First-principles data

With HSE06 + spin-orbit coupling, we obtain for In2GaAs3 (I-4m2) a thermoelectric power of the undoped crystal at 300 K of -676 uV/K, a thermoelectric power of the undoped crystal at 600 K of -337 uV/K and a thermoelectric power of the undoped crystal at 900 K of -218 uV/K.
Calculations on a cubic Ho2O3(100)/monoclinic Zn3Mo2O9(001) stack with r2SCAN+rVV10 with HSE06 band edges (remark: 4f levels left out) yield a valence band lineup (film measured from the substrate) of 0.437 eV and a conduction band lineup (film measured from the substrate) of 1.57 eV.
With OFR2, we obtain for PtRh2W3 (P4/mmm, No. 123) an electronic density of states near the Fermi level (within about 0.2 eV) of 0.502 states/eV per atom.
Calculations on Na3Sc2PuTe6 (C2/m) with HSE yield a calculated minimum vertical gap between the valence and conduction bands of 1.56 eV.